Task: estimate the DFT (PBEsol) result for TlHBr2 in I4/mcm (+4.5% shear, axes [110] and [001]).
Answer: conduction-band effective mass 0.27 m₀

Q: What does DFT-LDA give for C8H6N2S6 in P21/c (at 1.5 GPa)?
A: The conduction-band effective mass is 0.49 m₀.

Task: estimate the r2SCAN+rVV10 result for SrSnS2 in Cm.
Answer: conduction-band effective mass 0.20 m₀

Q: What does HSE06 with spin-orbit coupling where it matters, over all directions give for chalcopyrite silver thioaluminate?
A: The conduction-band effective mass is 0.25 m₀.

Task: estimate the r2SCAN+rVV10 result for C8H8Cl2N2 in P2_1/c.
Answer: conduction-band effective mass 6.60 m₀

Q: What does r2SCAN+rVV10 give for C26H22Br2N2O4 in P-1?
A: The conduction-band effective mass is 4.10 m₀.

Q: What does r2SCAN meta-GGA give for RbCaCoH6 in F-43m?
A: The conduction-band effective mass is 0.98 m₀.

Task: estimate the r2SCAN meta-GGA result for CsRbK2Sr4Bi4 in I4mm (+0.8% biaxial strain in the (001) plane).
Answer: conduction-band effective mass 0.19 m₀

Q: What does r2SCAN meta-GGA give for KCdB3O6 in C2/c?
A: The conduction-band effective mass is 0.60 m₀.

Q: What does r2SCAN+rVV10 give for Fr2HgPdCl6 in I4/mmm?
A: The conduction-band effective mass is 0.94 m₀.

Q: What does r2SCAN+rVV10 give for Hg3BrF in Imm2?
A: The conduction-band effective mass is 0.20 m₀.

Task: estimate the r2SCAN meta-GGA result for BaMg2P2O8 in P-3.
Answer: conduction-band effective mass 0.53 m₀